formula & symmetry & theory & unit cell volume [Å³] & number of atoms in the cell \\
\hline
orthorhombic As & Cmce & DFT-LDA & 169.3 & 8 \\